Simulation summary

DFT-r2SCAN predicts that Ag1 As1 Na2 O4 (Pmn2₁) has a hole mass (along a) of 2.4 m_e, a hole mass (along b) of 8.4 m_e and a hole mass (along c) of 9.8 m_e.

r2SCAN+rVV10 predicts that Au1 La1 S2 Se1 Sr1 (Cmcm) has a hole mass (along a) of 0.66 m_e, a hole mass (along c) of 1.2 m_e and a hole mass (along b) of 11 m_e.

r2SCAN+rVV10 predicts that C₁₇H₁₀FN₃O₂ (P1̄) has a hole mass (along b) of 27 m_e.

r2SCAN+rVV10 predicts that C11H12ClF3N2O2RuS (P-1) has a hole mass (at 7° from a) of 7.2 m_e and a hole mass (at 13° from the normal to the ac plane) of 32 m_e.

DFT-r2SCAN predicts that RbCa2Ta3O10 (P4/mmm) has a hole mass (in the ab plane) of 2.3 m_e.

r2SCAN+rVV10 gives Cs2 La1 Nd1 Se4 (P2/m) a hole mass (along a) of 0.71 m_e, a hole mass (along b) of 0.71 m_e and a hole mass (normal to the ab plane) of 3.5 m_e.

DFT-r2SCAN gives Bi1 Cr2 Ga1 S6 (P2₁/m) a hole mass (at 10° from a) of 1.3 m_e, a hole mass (along b) of 1.5 m_e and a hole mass (at 10° from the normal to the ab plane) of 4.7 m_e.

DFT-r2SCAN predicts that Li2NdPmSe4 (P2/m) has a hole mass (normal to the bc plane) of 0.34 m_e, a hole mass (along b) of 1.9 m_e and a hole mass (along c) of 1.9 m_e.

r2SCAN+U predicts that ZnNiMoO(PO4)2 (Pnma) has a hole mass (along b) of 1.0 m_e and a hole mass (along c) of 4.4 m_e.

DFT-r2SCAN gives Cs1 F12 Sc3 Tl2 (R3̄m) a hole mass (in the ab plane) of 5.2 m_e and a hole mass (along c) of 2.5 m_e.

DFT-r2SCAN gives Al2 F2 O8 P2 Sr1 (P2₁2₁2₁) a hole mass (along a) of 5.2 m_e, a hole mass (along c) of 12 m_e and a hole mass (along b) of 26 m_e.

r2SCAN+rVV10 gives C20H24Cl4N2O4Pd (P-1) a hole mass (at 14° from [111]) of 3.2 m_e, a hole mass (at 17° from [11−1]) of 7.7 m_e and a hole mass (at 20° from [1−10]) of 21 m_e.

r2SCAN+rVV10 predicts that ordered Cs₀.₆Rb₀.₄H (C2/m) has a hole mass (at 9° from a) of 0.95 m_e, a hole mass (at 9° from the normal to the ab plane) of 2.6 m_e and a hole mass (along b) of 11 m_e.

r2SCAN+U gives La2CdCoO6 (R-3) a hole mass (in the ab plane) of 3.9 m_e and a hole mass (along c) of 2.9 m_e.

DFT-r2SCAN predicts that Na3 O4 Rb1 Sn1 (I4₁/a) has a hole mass (along c) of 47 m_e.

r2SCAN+rVV10 gives KNaVSe3 (C2/c) a hole mass (along [10−1]) of 0.54 m_e, a hole mass (along b) of 1.8 m_e and a hole mass (at 2° from [101]) of 2.5 m_e.

r2SCAN+rVV10 predicts that C4H6CuN8 (P21/c) has a hole mass (along b) of 8.0 m_e, a hole mass (along a) of 18 m_e and a hole mass (normal to the ab plane) of 36 m_e.

r2SCAN+rVV10 gives Bi1 Cs2 Pr1 S4 (P2/m) a hole mass (along a) of 0.30 m_e, a hole mass (normal to the ab plane) of 1.6 m_e and a hole mass (along b) of 1.9 m_e.

DFT-r2SCAN predicts that Gd1 La1 O8 V2 (I4̄m2) has a hole mass (in the ab plane) of 2.4 m_e and a hole mass (along c) of 4.6 m_e.

r2SCAN+rVV10 gives Fr3 K1 Po2 (P4̄m2) a hole mass (in the ab plane) of 2.9 m_e and a hole mass (along c) of 1.2 m_e.

DFT-r2SCAN predicts that Li1 O5 Pa1 V1 (C2/c) has a hole mass (along b) of 1.7 m_e, a hole mass (at 8° from a) of 2.7 m_e and a hole mass (at 8° from the normal to the ab plane) of 7.9 m_e.

DFT-r2SCAN predicts that Ir1 K4 O4 (C2/m) has a hole mass (at 2° from a) of 15 m_e and a hole mass (along b) of 25 m_e.

r2SCAN+rVV10 gives As4 Ba3 In2 (C2/c) a hole mass (at 7° from the normal to the ab plane) of 0.22 m_e, a hole mass (at 7° from a) of 0.82 m_e and a hole mass (along b) of 1.3 m_e.

r2SCAN+rVV10 gives Cs2(HTe)(SeH) (Pm) a hole mass (at 24° from the normal to the bc plane) of 1.2 m_e, a hole mass (at 3° from [10−1]) of 1.3 m_e and a hole mass (along b) of 1.4 m_e.

DFT-r2SCAN gives LaSiBO₅ stillwellite (P3₁) a hole mass (along c) of 0.72 m_e.

r2SCAN+rVV10 predicts that C₁₁H₁₃BrO₂Se (Cc) has a hole mass (at 14° from the normal to the bc plane) of 3.3 m_e, a hole mass (along b) of 11 m_e and a hole mass (at 14° from c) of 14 m_e.

DFT-r2SCAN predicts that Ge1 Ir2 Na2 S6 (C2/m) has a hole mass (along b) of 2.0 m_e, a hole mass (at 13° from a) of 2.3 m_e and a hole mass (at 13° from the normal to the ab plane) of 3.8 m_e.

r2SCAN+U+rVV10 gives C8H13BaCoNO10 (P-1) a hole mass (at 17° from [01−1]) of 4.9 m_e, a hole mass (at 12° from [1−1−1]) of 7.1 m_e and a hole mass (at 13° from a) of 15 m_e.

r2SCAN+rVV10 gives C₁₀H₁₀N₅O₆V (P1̄) a hole mass (at 20° from the normal to the ac plane) of 3.0 m_e, a hole mass (at 23° from a) of 8.5 m_e and a hole mass (at 16° from [1−11]) of 20 m_e.

r2SCAN+rVV10 predicts that yellow-phase CsSnI₃ (Pnma) has a hole mass (along b) of 0.97 m_e, a hole mass (along c) of 1.1 m_e and a hole mass (along a) of 1.2 m_e.

r2SCAN+U predicts that F6 In3 V1 (Pnnm) has a hole mass (along c) of 0.22 m_e, a hole mass (along a) of 3.5 m_e and a hole mass (along b) of 4.7 m_e.

r2SCAN+rVV10 predicts that Cl6 Ho1 Na3 (P2₁/c) has a hole mass (at 5° from the normal to the ab plane) of 1.8 m_e, a hole mass (at 5° from a) of 7.8 m_e and a hole mass (along b) of 10 m_e.